Computed values

compound  symmetry  case  method  remark  result
Al₄In₄Cu₈PTe₁₅  P1, triclinic  -  r²SCAN  -  bulk modulus K 53 GPa
GaPdMg₃  Pmmn, orthorhombic  -  r²SCAN  -  orbital-resolved DOS at E_F for Pd 4d (eV⁻¹ per Pd atom) 0.15; orbital-resolved DOS at E_F for Ga 4s (eV⁻¹ per Ga atom) 0.066; orbital-resolved DOS at E_F for Ga 4p (eV⁻¹ per Ga atom) 0.66
InSrNaBr₆  P3̄1c, trigonal  -  r²SCAN+rVV10  -  5s-projected electron count per In site in the occupied bands 0.9; occupied In 5s band center relative to the valence band maximum -5.54 eV; 5p-projected electron count per In site in the occupied bands 1.5; 4p-projected electron count per Br site in the occupied bands 5.5; occupied Br 4p band center relative to the valence band maximum -1.23 eV
C₆H₆CdINO₃  P1̄, triclinic  -  r²SCAN+rVV10  -  2p-projected electron count per C site in the occupied bands 2.6; occupied C 2p band center relative to the valence band maximum -5.00 eV; 2p-projected electron count per O site in the occupied bands 4.9; occupied O 2p band center relative to the valence band maximum -3.37 eV; 5p-projected electron count per I site in the occupied bands 5.6; occupied I 5p band center relative to the valence band maximum -0.74 eV
InAuPt₂  P4/mmm, tetragonal  -  HSE06  -  enthalpy of formation -0.5 eV atom⁻¹
La₂S₆O₂₁  P1̄, triclinic  -  r²SCAN  -  avg. Bader charge (La) 2.43 e; avg. Bader charge (S) 4.02 e; avg. Bader charge (O) -1.38 e
BiSrS₂F  P4/nmm, tetragonal  Va_S, growth environment most conducive to this defect, lattice site 2c (0.25, 0.25, 0.81)  r²SCAN+rVV10 with HSE06 band edges  further charges may be stable; By its imaginary polar vibration the perfect crystal would distort at 0 K, and these numbers are for the undistorted form  defect formation energy of the +2 charge state for E_F at the valence band edge -1.12 eV; defect formation energy of the +1 charge state for E_F at the valence band edge 0.09 eV; defect formation energy of the 0 charge state for E_F at the valence band edge 1.32 eV
Co₂Y₃Ge₄  C2/m, monoclinic  -  r²SCAN  -  mean atomic volume 19 Å^3/atom
HfScY₂As₄  P2/m, monoclinic  -  r²SCAN  -  4d-projected electron count per Y site in the occupied bands 2.1; 3d-projected electron count per Sc site in the occupied bands 1.8; Sc 3d-band center vs. E_F (occupied states) -2.95 eV; 5d-projected electron count per Hf site in the occupied bands 2.8; 4s-projected electron count per As site in the occupied bands 1.5; As 4s-band center vs. E_F (occupied states) -11.35 eV
PuICl₆  C2/m, monoclinic  -  r²SCAN+rVV10  -  6d-projected electron count per Pu site in the occupied bands 2.4; 5f-projected electron count per Pu site in the occupied bands 4.9; occupied Pu 5f band center relative to the valence band maximum -2.11 eV; 5p-projected electron count per I site in the occupied bands 4.7; occupied I 5p band center relative to the valence band maximum -1.29 eV; 3p-projected electron count per Cl site in the occupied bands 5.2
Ga₂IrTi₃  P4/mmm, tetragonal  -  r²SCAN  -  saturation magnetization 0.014 T; electron spin polarisation at ε_F 3 %
HfBaSb₂O₈  C2/m, monoclinic  keeping the BaHfAs₂O₈ lattice  r²SCAN+D3(BJ)-ATM  -  wavenumber of the lowest-lying optical phonon at the Brillouin zone centre (negative if imaginary) -40.96 1/cm; mean clamped-ion dielectric constant 3.466; n_avg (long-wavelength limit, mean over directions) 1.862
AlV₈(110) surface  I4/mmm, tetragonal  t_film = 6.3 Å  r²SCAN  -  average nearest-neighbor distance 2.502 angstrom; geometric slab thickness excluding atomic radii 4.372 angstrom; separation of the closest pair of atoms 2.478 angstrom
CuCdCl₄·4H₂O  P1̄, triclinic  -  r²SCAN+U+rVV10  -  opposite-spin valence band edge below the VBM 0.03 eV; CBM offset between the two spin channels 2.23 eV
Ti₃AuS₆  R3̄, rhombohedral  -  r²SCAN  -  reflectance dip wavelength 460 nm; reflectance R(λ_dip) 30 %
V₂MnO₅  Cmcm, orthorhombic  at 600 kelvin  r²SCAN+U  -  percentage ratio of third-order to harmonic forces under classical thermal sampling 22; percentage contribution of four-phonon processes to the scattering of heat-carrying phonons 12; percentage of κ_lat carried by phonon coherences 15